DFT results

| Compound | Symmetry | Functional | Remark | ΔH_f [eV/atom] |
|---|---|---|---|---|
| BeHgGeSe4 | I-4, #82 | HSE | - | -0.47 |
| CaAg2Se2 | P-3m1, #164 | vdW-DF2 | - | -0.90 |
| Sc16ZnGa7Al8 | Fm-3m, #225 | r²SCAN | - | -0.53 |
| AcMo2O7F | P2/c, #13 | r²SCAN | - | -2.68 |
| Na3Tl3FeBr8 | C2/m | r2SCAN+U+rVV10 | - | -1.23 |
| LaScNi2Si2 | P-3m1, #164 | r²SCAN | - | -0.84 |
| Au2SnSb | R-3m | DFT-LDA | doubtful: it includes the strain energy of another functional's geometry | -0.01 |
| calcium-ferrite-type CaGa2O4 | - | r2SCAN+rVV10 | - | -2.52 |
| SrNbPO2 | P4/mmm, #123 | WC | doubtful: it includes the strain energy of another functional's geometry | -1.99 |
| AlGe5 | Imm2, #44 | r²SCAN | - | 0.07 |
| CsBaCrO4 | P21/m, #11 | r2SCAN+U | - | -2.39 |
| IrPtSnSiSb | P-3m1 | r2SCAN+rVV10 | - | -0.45 |